Calculated properties

We ran r²SCAN on ZnRh5 in P4/mmm and found that its permittivity at 633 nm (ε1) is -28 and its permittivity at 633 nm (ε2) is 31.
We ran r²SCAN on MgCo4B4 in P42/nmc and found that its permittivity at 633 nm (ε1) is -0.14 and its permittivity at 633 nm (ε2) is 25.
When Zn3Ni4V in P4/mmm is calculated with r²SCAN, the permittivity at 633 nm (ε1) is -7.1 and the permittivity at 633 nm (ε2) is 20.
We ran r²SCAN on Ca3Ga3Si2 in Cmcm and found that its permittivity at 633 nm (ε1) is 7.1 and its permittivity at 633 nm (ε2) is 15.